First-principles data

r2SCAN run on ZnGeTeO6 (P-31c) finished: Zn 3d orbital occupancy per atom = 10, Zn 3d-band center vs. VBM (occupied states) = -3.83 eV, Ge 4s orbital occupancy per atom = 0.6, Ge 4s-band center vs. VBM (occupied states) = -7.56 eV, Ge 4p orbital occupancy per atom = 0.9, Ge 4p-band center vs. VBM (occupied states) = -4.49 eV
r²SCAN+rVV10 run on barium copper tin selenide BaCuSn₂Se₄ (Cmcm, #63) finished: volume per atom = 26 A^3/atom